{"formula": "Nb6V3O11", "sg": "P1", "xc": "r2SCAN+DMFT at 600 K with no U on the anions", "photon energy at which an insulator's DMFT absorption coefficient reaches 5 μm⁻¹ [eV]": 1.4, "fraction of incident solar energy absorbed by the 200 nm insulating layer in DMFT [%]": 70, "α_DMFT(λ = 633 nm) [per μm]": 17.5, "reflectance at a wavelength of 633 nm from dynamical mean-field theory [%]": 38}